DFT results

We ran GGA-PBEsol on Sn₃AgCo₃ [Cm] and found that its net spin moment is 0.14 μB per atom.